{"compound": "β-Si3N4", "space_group": "P63/m", "system": "Hf on Si's site next to P on Si's site", "method": "PBE0", "remark": "some electrons of Hf_Si–P_Si(-5) may be the host's own; Hf_Si–P_Si(-5) may not be converged; some electrons of Hf_Si(-2) may be the host's own; some electrons of P_Si(-3) may be the host's own", "binding energy (positive if they attract) (Hf_Si(-2) + P_Si(-3) → Hf_Si–P_Si(-5)) [eV]": 0.65}